Calculated properties

Calculations on H2HfTe (space group R3m, rhombohedral) with HISS yield a conduction-band effective mass of 0.28 m0.
With r2SCAN, we obtain for CaCuO8Pu2 (space group Cmmm, orthorhombic) a conduction-band effective mass of 2.00 m0.
With r2SCAN+rVV10, we obtain for Cl3PrY (space group C2/m, monoclinic) a conduction-band effective mass of 1.90 m0.
Calculations on Cd2HgMg2Se5 (space group Imm2, orthorhombic) with r2SCAN+SOC yield a conduction-band effective mass of 0.14 m0.
Calculations on AlAuLiY (space group F-43m, cubic) with r2SCAN yield a conduction-band effective mass of 0.51 m0.
Calculations on Br3HgTl (space group P2_1/m, monoclinic) with r2SCAN+rVV10 yield a conduction-band effective mass of 0.64 m0.
With r2SCAN+U, we obtain for CeO4Ta (space group I4_1/a, tetragonal) a conduction-band effective mass of 24.00 m0.
With PBEsol, we obtain for Cd2MgSe6Zn3 (space group P3m1, trigonal) a conduction-band effective mass of 0.09 m0.
With N12, we obtain for CsF6In2K (space group R3, rhombohedral) (remark: doubtful) a conduction-band effective mass of 0.76 m0.
Calculations on Cd2O6SbY (space group R3, rhombohedral) with r2SCAN yield a conduction-band effective mass of 0.31 m0.
Calculations on Pb2CrF6 (space group P-1) with r2SCAN+U yield a conduction-band effective mass of 1.40 m0.
Calculations on matlockite-type BaBrF (space group P4/nmm, tetragonal) with r2SCAN+rVV10 yield a conduction-band effective mass of 0.51 m0.
Calculations on BaO8P2Te (space group C2/m, monoclinic) with r2SCAN yield a conduction-band effective mass of 2.00 m0.
Calculations on NaS8V5 (space group Cm, monoclinic) with r2SCAN yield a conduction-band effective mass of 1.80 m0.
Calculations on cubic F3KZn (biaxially strained by -1.2% in the (110) plane) with r2SCAN yield a conduction-band effective mass of 0.46 m0.
Calculations on ClI3K4 (space group Cmmm, orthorhombic) with r2SCAN+rVV10 yield a conduction-band effective mass of 0.38 m0.